Simulation summary

According to r2SCAN+U, a random solid solution of TiInO3 (P-1) has a formation enthalpy of -2.50 eV/atom. According to SevenNet-0+D3(BJ) (machine-learned potential), a 2D sheet of monoclinic BiSe2 (bismuth diselenide) (C2/m) (thickness of 3 layers) has a cleaving energy of 0.64 J/m². At the r²SCAN level, NbAlB4 (P6/mmm) shows a shear modulus μ of 186 GPa, a Young's modulus of 441 GPa, a Poisson's ratio ν of 0.19, a calculated density of 5.10 g/cm³, a bulk modulus B of 230 GPa and an elastic anisotropy index Aᵁ of 1.2. At the r²SCAN level, monoclinic scandium selenide ScSe2 (C2/m) (temperature: 600 K) shows an a-axis lattice thermal conductivity of 1.4 W m⁻¹ K⁻¹, a κ_lat (b axis) of 3.6 W m⁻¹ K⁻¹ and a κ_ph ∥ c of 3.2 W m⁻¹ K⁻¹.